Computed values

When La<sub>3</sub>Co (space group P-3m1) is calculated with r2SCAN+rVV10, the mass density is 6.29 g/cc and the crystal binding energy relative to isolated atoms is 4.33 eV/atom.

When Ti<sub>2</sub>O (space group P321) is calculated with r2SCAN meta-GGA, the mass density is 5.10 g/cc, the crystal binding energy relative to isolated atoms is 6.02 eV/atom and the density of states at the Fermi energy is 0.44 per eV per atom. Experimentally, Ti2O (hexagonal, P-3m1) has a density of 5 g/cm³ (X-ray density).

When SrCuAu (space group P-6m2) is calculated with r2SCAN meta-GGA, the mass density is 8.11 g/cc, the decomposition energy (negative if stable) is 62 meV/atom, the crystal binding energy relative to isolated atoms is 3.52 eV/atom and the density of states at the Fermi energy is 0.34 per eV per atom.

When Gd<sub>2</sub>Co<sub>2</sub>Ru<sub>3</sub>Ga<sub>9</sub> (space group I4/mmm) is calculated with r2SCAN meta-GGA, the mass density is 9.15 g/cc, the decomposition energy (negative if stable) is 39 meV/atom, the crystal binding energy relative to isolated atoms is 4.33 eV/atom and the density of states at the Fermi energy is 0.29 per eV per atom.

When trirutile MnSb<sub>2</sub>O<sub>6</sub> is calculated with r2SCAN meta-GGA, the mass density is 6.23 g/cc, the decomposition energy (negative if stable) is 14 meV/atom, the crystal binding energy relative to isolated atoms is 4.50 eV/atom and the density of states at the Fermi energy is 0.12 per eV per atom.

We ran r2SCAN+rVV10 on AgSb2S3Br (space group P21/m) and found that its mass density is 5.09 g/cc and its crystal binding energy relative to isolated atoms is 3.10 eV/atom.

When hexagonal Eu(OH)<sub>3</sub> is calculated with r2SCAN+rVV10, the mass density is 5.38 g/cc, the decomposition energy (negative if stable) is -19 meV/atom and the crystal binding energy relative to isolated atoms is 4.45 eV/atom. In the lab, it shows a density of 5.37 g/cm³.

When Si<sub>9</sub>P<sub>4</sub>H<sub>18</sub> (space group R3) is calculated with r2SCAN meta-GGA, the mass density is 0.66 g/cc, the decomposition energy (negative if stable) is 23 meV/atom and the crystal binding energy relative to isolated atoms is 3.17 eV/atom.

When Ti<sub>4</sub>MoSb (space group P3m1) is calculated with r2SCAN meta-GGA, the mass density is 6.63 g/cc, the crystal binding energy relative to isolated atoms is 4.76 eV/atom and the density of states at the Fermi energy is 0.375 per eV per atom.

We ran r2SCAN meta-GGA on AgSbKr<sub>2</sub>Cl<sub>6</sub> (space group Fm-3m) and found that its mass density is 3.65 g/cc and its crystal binding energy relative to isolated atoms is 1.89 eV/atom.

We ran r2SCAN+rVV10 on 6R-PbI<sub>2</sub> (space group R-3m) and found that its mass density is 5.99 g/cc, its decomposition energy (negative if stable) is -731 meV/atom and its crystal binding energy relative to isolated atoms is 2.73 eV/atom. As measured, PbI2 (P-3m1) has a density of 6.2 g/cm³ (300 K) and a cohesive energy of 140.5 kcal/mol, or 2.031 eV per atom (298 K).

When UBO<sub>4</sub> (space group I4<sub>1</sub>/amd) is calculated with r2SCAN meta-GGA, the mass density is 8.10 g/cc, the decomposition energy (negative if stable) is 71 meV/atom and the crystal binding energy relative to isolated atoms is 6.88 eV/atom.

When CdB<sub>21</sub>N<sub>21</sub> (space group P-6) is calculated with r2SCAN+D4, the mass density is 2.10 g/cc and the decomposition energy (negative if stable) is 36 meV/atom.

When chalcopyrite ZnSnN2 (space group I-42d) is calculated with r2SCAN meta-GGA, the mass density is 6.53 g/cc, the decomposition energy (negative if stable) is 8 meV/atom and the crystal binding energy relative to isolated atoms is 3.66 eV/atom.

When Sr<sub>2</sub>PI (space group R-3m) is calculated with r2SCAN+rVV10, the mass density is 4.05 g/cc, the decomposition energy (negative if stable) is -75 meV/atom and the crystal binding energy relative to isolated atoms is 3.90 eV/atom.

When NaPrMn2O6 (space group Pmn21) is calculated with r2SCAN meta-GGA, the mass density is 5.89 g/cc and the decomposition energy (negative if stable) is 6 meV/atom.

When Sc<sub>4</sub>Zr<sub>4</sub>Pt<sub>7</sub>Cu (space group P-43m) is calculated with r2SCAN meta-GGA, the mass density is 11.31 g/cc, the decomposition energy (negative if stable) is 111 meV/atom, the crystal binding energy relative to isolated atoms is 6.19 eV/atom and the density of states at the Fermi energy is 0.74 per eV per atom.

We ran r2SCAN+rVV10 on Ba<sub>2</sub>NbO<sub>2</sub>F<sub>3</sub> (space group I-4m2) and found that its mass density is 6.01 g/cc, its decomposition energy (negative if stable) is 292 meV/atom, its crystal binding energy relative to isolated atoms is 5.82 eV/atom and its density of states at the Fermi energy is 0.10 per eV per atom.

When BaZnO<sub>2</sub> (space group P3<sub>1</sub>21) is calculated with r2SCAN+rVV10, the mass density is 5.88 g/cc, the decomposition energy (negative if stable) is 7 meV/atom and the crystal binding energy relative to isolated atoms is 4.71 eV/atom.

When Ti<sub>3</sub>Mo<sub>3</sub>Sn<sub>2</sub>B (space group P-62m) is calculated with r2SCAN meta-GGA, the mass density is 7.70 g/cc, the decomposition energy (negative if stable) is 26 meV/atom, the crystal binding energy relative to isolated atoms is 5.20 eV/atom and the density of states at the Fermi energy is 0.57 per eV per atom.

When EuBeF<sub>4</sub> (space group I4<sub>1</sub>/a) is calculated with r2SCAN+rVV10, the mass density is 5.40 g/cc, the decomposition energy (negative if stable) is 6 meV/atom and the crystal binding energy relative to isolated atoms is 5.51 eV/atom.

When CoNiAl<sub>2</sub> (space group P4/mmm) is calculated with DFT (PBEsol), the mass density is 6.182 g/cc, the mean NN distance is 2.464 Å, the mean Ni–neighbor distance (8 nearest neighbors) is 2.464 Å and the mean Co–neighbor distance (8 nearest neighbors) is 2.464 Å.

We ran r2SCAN meta-GGA on Li<sub>4</sub>Sr<sub>3</sub>Si<sub>2</sub>N<sub>6</sub> (space group C2/m) and found that its mass density is 3.91 g/cc, its decomposition energy (negative if stable) is -17 meV/atom and its crystal binding energy relative to isolated atoms is 4.39 eV/atom.

We ran r2SCAN meta-GGA on PaRu<sub>3</sub>C (space group Pm-3m) and found that its mass density is 12.65 g/cc, its decomposition energy (negative if stable) is 113 meV/atom, its crystal binding energy relative to isolated atoms is 6.88 eV/atom and its density of states at the Fermi energy is 0.54 per eV per atom.